Calculated properties

[r2SCAN+U] sodium aluminum chromium oxide (Na₂AlCrO₄) (P2/m, no. 10): atomic volume = 10 A^3/atom